Computed values

Compound  Space group  System  Theory  Result
SrAg2MnBr8  #10  -  r2SCAN+U+rVV10  electric field gradient V_zz at Ag -4.25 ×10²¹ V/m²; η of the EFG at Ag 0.66; electric field gradient V_zz at Sr -4.32 ×10²¹ V/m²; η of the EFG at Sr 0.47; abs(C_Q) for Sr 31.9 MHz; highest nuclear quadrupole resonance frequency of strontium 5.21 MHz
Fe2PdNi5  #55  -  EAM (force field)  G_Hill 58.31 GPa; Hill Young's modulus E_H 154.8 GPa; Poisson's ratio (Hill) 0.328; polycrystalline longitudinal elastic wave velocity v_l 5.001 km/s; transverse acoustic velocity v_T in polycrystalline form 2.531 km/s; Debye temperature from elastic constants 372.5 K
UNbC2  #166  spin-paired calculation  r2SCAN  formation energy per atom -0.52 eV atom⁻¹
Cs7Fe2O8  #14  -  HSE06  maximum absolute local magnetic moment on Fe (atomic-sphere integration) 3.04 Bohr magnetons; maximum absolute local magnetic moment on O (atomic-sphere integration) 0.13 Bohr magnetons
marcasite FeTe2  -  (100) slab, top layer Te, then Fe, from the bulk band edges  r2SCAN  E_vac − E_CBM 4.46 eV
Fr3CrF7  Pbam  -  r2SCAN+U  saturation magnetization 0.10 T
Sr3Al2Ge4  #12  -  r2SCAN  density of states at the Fermi level 0.39 per eV per atom
MnPtAuZn  #99  -  r2SCAN  abs(C_Q) for Zn 3.65 MHz; highest nuclear quadrupole resonance frequency of zinc 1.10 MHz